We ran AM05 on orthorhombic Sn2SrPbSe6 (Imm2) and found that its unit-cell volume (20 atoms) is 577.6 Å³.
We ran r2SCAN meta-GGA on monoclinic Mg3NaKO4 (Cm) and found that its unit-cell volume is 243.5 Å³ and its number of formula units Z is 2.
When orthorhombic ZnHgBe2Te4 (Pmm2) is calculated with r2SCAN meta-GGA, the unit-cell volume (8 atoms) is 215.9 Å³.
When tetragonal Bi2SnAgRb (I4/mmm) is calculated with r2SCAN meta-GGA, the unit-cell volume (20 atoms) is 673.4 Å³ and the volume per atom is 33.67 Å³.
When monoclinic Al2Ga3InN6 (Cm) is calculated with GGA-PBE, the unit-cell volume (24 atoms) is 288.8 Å³.
When SrPdCl4 (I4/mcm) is calculated with GGA-PBEsol, the unit-cell volume (24 atoms) is 590.7 Å³.
We ran GGA-PBE on orthorhombic Zn2NiCoLa2 (Pmc21) and found that its unit-cell volume (12 atoms) is 236.2 Å³.
When hcp Hf (P63/mmc) is calculated with GGA-PBEsol, the unit-cell volume (2 atoms) is 43.05 Å³.
We ran r2SCAN meta-GGA on monoclinic AlPt3Fe2 (P21/m) and found that its unit-cell volume is 168.5 Å³, its number of atoms in the cell is 12 and its volume per atom is 14.04 Å³.
When Ta3N2 (P63/mcm) is calculated with r2SCAN meta-GGA, the unit-cell volume (Z = 2) is 125.5 Å³.
When orthorhombic Mo3Ti5 (Pmm2) is calculated with r2SCAN meta-GGA, the unit-cell volume (8 atoms) is 130.8 Å³ and the volume per atom is 16.35 Å³.
We ran r2SCAN meta-GGA on orthorhombic WZrO5 (Amm2) and found that its unit-cell volume (14 atoms) is 199.8 Å³ and its volume per atom is 14.27 Å³.
When monoclinic HgKO (C2/m) is calculated with MACE-MPA-0 (machine-learned potential), the unit-cell volume is 312.2 Å³, the number of atoms in the cell is 12 and the volume per atom is 26.02 Å³.
We ran r2SCAN+U on tetragonal Mo2ZrMnMg2Ba6O18 (I4/mmm) and found that its unit-cell volume is 798.6 Å³, its number of atoms in the cell is 60 and its volume per atom is 13.31 Å³.
When monoclinic ScAlN2 (C2/m) is calculated with GGA-PBEsol, the unit-cell volume is 157.0 Å³ and the number of formula units Z is 4.
When Bi2GeO5 (Cmc21) is calculated with r2SCAN meta-GGA, the unit-cell volume is 468.8 Å³, the number of atoms in the cell is 32 and the volume per atom is 14.65 Å³.
When orthorhombic Rh2Ti3Si3 (Cmcm) is calculated with r2SCAN meta-GGA, the unit-cell volume is 470.1 Å³ and the number of formula units Z is 4.
When Tl2ZnCl4 (P21) is calculated with DFT-LDA (remark: doubtful: it relaxed to a cell whose proportions differ from the given one's by over 8%), the unit-cell volume is 359.2 Å³, the number of atoms in the cell is 14 and the volume per atom is 25.65 Å³.
When monoclinic Si7C (C2/m) is calculated with r2SCAN meta-GGA, the unit-cell volume (Z = 4) is 555.1 Å³ and the volume per atom is 17.35 Å³.
We ran r2SCAN+rVV10 on Ca2PbO3 (P21/m) and found that its unit-cell volume (12 atoms) is 183.1 Å³ and its volume per atom is 15.26 Å³.
We ran DFT-LDA on 4H-SiC (P63mc) and found that its unit-cell volume (8 atoms) is 81.90 Å³.
We ran r2SCAN meta-GGA on rhombohedral Al2O3 (R-3m) and found that its unit-cell volume (hexagonal axes) is 162.8 Å³, its number of formula units Z is 3 and its volume per atom is 10.85 Å³.
We ran HSE06 hybrid DFT on CdSeO4 (Cmcm) and found that its unit-cell volume (24 atoms) is 352.8 Å³.
We ran r2SCAN meta-GGA on Sr5LaV2O7N3 (P21) and found that its unit-cell volume (36 atoms) is 546.5 Å³ and its volume per atom is 15.18 Å³.